At the r2SCAN with HSE06's shift level, amorphous Al2O3-SrO-P2O5 (molar ratio 38.7:54:7.3) (remark: a learned potential made the glass) shows a calculated Tauc bandgap Eg of 5.433 eV and an index of refraction (n) for 633 nm light of 1.654. According to r2SCAN+rVV10, rhombohedral PaTlS3 in R-3 has a calculated E_gap of 1.19 eV. According to r2SCAN+rVV10 shifted to the HSE06 gap, monoclinic NpCa2KBr8 in P2/m has a photon energy at which the direct absorption coefficient reaches 1 μm⁻¹ of 4.96 eV, a calculated absorption onset relative to the band gap of 1.14 eV, a photon energy at which the direct absorption coefficient reaches 10 μm⁻¹ of 5.17 eV, an α at 589 nm (direct transitions only) of 0.00 per μm and a photovoltaic efficiency limit of a 0.5 μm film from direct optical transitions of 0.0 %. At the r2SCAN+rVV10+SOC level, PbMgS2 in C2/m (remark: doubtful) shows an electron effective mass m* of 0.35 m0. At the r2SCAN shifted to the HSE06 gap level, trigonal NaTl3Se2O8 in P-3m1 shows a photon energy at which the direct absorption coefficient reaches 1 μm⁻¹ of 4.57 eV, a calculated absorption onset relative to the band gap of 0.03 eV, a photon energy at which the direct absorption coefficient reaches 10 μm⁻¹ of 4.82 eV, an α at 589 nm (direct transitions only) of 0.00 per μm and a photovoltaic efficiency limit of a 0.5 μm film from direct optical transitions of 0.0 %. According to DFT (PBEsol), a thin (11-20)-oriented layer of FeCuSb (about 8 Å thick, with Pd for the outermost Cu) has a calculated E_gap of 0.00 eV. According to PBEsol+SOC, hexagonal NiAuO2 in P6_3/mmc has a total magnetic moment per atom of 0.22 μB per atom. At the r2SCAN+SOC level, ottemannite tin sesquisulfide (remark: The undoped crystal's own electrons and holes change the coefficient by 10 μV/K or more up to 10¹⁹ per cm³ at 900 K, and the second set's often at heavier doping and lower temperature too. Those values hang on the gap, and on giving electrons and holes the same relaxation time. r2SCAN usually makes a gap too narrow. HSE06 gives these bands a gap of 1.23 eV) shows an intrinsic conductivity per unit relaxation time (σ/τ) at T = 600 K of 0.0040 ×10¹⁸ per Ω m s and an intrinsic conductivity per unit relaxation time (σ/τ) at T = 900 K of 0.098 ×10¹⁸ per Ω m s. According to HSE06 hybrid DFT, triclinic GaSrB2S3O3 in P1 has a formation energy from the elements of -1.53 eV/atom. According to PBE0, the Al–Y complex (Al_{Zr}–Y_{Zr}) in monoclinic zirconia has a binding energy ((Al_{Zr}-Y_{Zr})^-2 from Al_{Zr}^-1 + Y_{Zr}^-1, energy released on pairing) of 0.09 eV. According to r2SCAN meta-GGA, a (010) slab of monoclinic Zn3TeS2 in Cc (terminated by ZnTeS over Zn, from the bulk band edges) has a CBM depth below vacuum of 3.74 eV. According to r2SCAN meta-GGA, a (100) slab of cubic SnNi4U in F-43m (terminated by half a layer of U over 2 Ni) has an outward shift δz of outer U atoms with respect to mid-slab of -0.42 Å. At the r2SCAN+U+rVV10 level, Rb2CuVBr6 in P-3m1 shows a Drude plasma frequency of 0.18 eV, an rms band velocity at the Fermi level of 0.75 ×10⁵ m/s, a smallest principal plasma frequency of 0.15 eV, a plasma frequency along the direction where it is highest of 0.19 eV and a current spin polarization of 99 %. At the r2SCAN+rVV10 level, Cs(NH3)2Cl in C2/c shows an energy above the hull (EAH) of 27 meV atom⁻¹, a cohesive energy Ec of 3.30 eV/atom and a mass per unit volume of 2.56 g cm⁻³. At the HSE06 hybrid DFT level, a substitutional Al impurity at the Ge site in diopside-type MgCaGe2O6 shows a (+2/+1) defect level above the top of the valence band of 0.50 eV, a (+2/+1) defect level below the bottom of the conduction band of 4.67 eV, a (+1/0) defect level above the top of the valence band of 0.92 eV, a (+1/0) defect level below the bottom of the conduction band of 4.25 eV, a (0/-1) defect level above the top of the valence band of 1.34 eV and a (0/-1) defect level below the bottom of the conduction band of 3.83 eV. According to r2SCAN+rVV10, K5LiBi2 in P63/mmc has an in-plane (ab) hole effective mass of 2.4 m0 and a c-axis hole effective mass of 11 m0. At the r2SCAN meta-GGA level, an isolated Mn solute atom in cubic AgCu7 in Fm-3m (remark: it replaces Ag; with a chemical potential of 0.0 eV for the replaced atom) shows a solution energy E_sol (elemental solute reference) of -0.51 eV. At the r2SCAN meta-GGA level, YMgRh in Pnma shows a Drude plasma frequency of 3.76 eV, an rms band velocity at the Fermi level of 4.74 ×10⁵ m/s, a ρ0 × λ of 17.9 ×10⁻¹⁶ Ω m², a smallest principal plasma frequency of 3.40 eV, a plasma frequency along the direction where it is highest of 4.12 eV and a figure of merit ρλ along the optimal transport axis of 14.2 ×10⁻¹⁶ Ω m². According to the Boltzmann equation for a metal (on r2SCAN's electron-phonon coupling, with PBEsol's spin-orbit correction), rhombohedral SnY2Te in R-3m has an electron mean free path λ at 300 K (r2SCAN, with any SOC correction) of 19.8 nm, a resistivity due to phonon scattering at 300 K, calculated with the r2SCAN functional and any correction for spin-orbit interaction of 35.99 μΩ cm, a ρ(300 K) for 8 nm × 8 nm wire (r2SCAN, SOC-corrected where applicable) of 112.4 μΩ cm, a Drude transport lifetime τtr at T = 300 K of 34.0 fs, a resistivity along the most resistive direction divided by that along the least resistive (r²SCAN, any spin-orbit correction included) of 1.16 and a phonon-limited resistivity at 300 K along the most conductive direction (r2SCAN, with any spin-orbit correction) of 34.31 μΩ cm. According to r2SCAN+rVV10, rhombohedral TmTlLi2Cl6 in R-3 has an in-plane electron effective mass m*ab of 1.2 m0 and an electron effective mass along the c axis of 0.84 m0. According to r2SCAN meta-GGA, cubic CuNiHfMg in F-43m has a shear modulus G of 55.3 GPa, an E-modulus of 145 GPa, a transverse contraction ratio of 0.31, a mass per unit volume of 8.90 g cm⁻³, a bulk modulus under hydrostatic loading of 126 GPa and an A^U of 0.33. At the r2SCAN with HSE06 band edges level, H at an interstitial site in orthorhombic lanthanum selenite (La2(SeO3)3) in Pnma shows a (+1/-1) defect level above the top of the valence band of 3.15 eV and a (+1/-1) defect level below the bottom of the conduction band of 1.90 eV. At the r2SCAN+SOC level, rhombohedral MnCuSeS in R3m shows an orbital moment μL of Cu for b-axis magnetisation of 0.006 μ_B. According to r2SCAN meta-GGA, tetragonal Tc2RaP2 in I4/mmm has a CIELAB lightness of 69, a CIE a* of 7, a b* of 11 and a chroma C* of 13.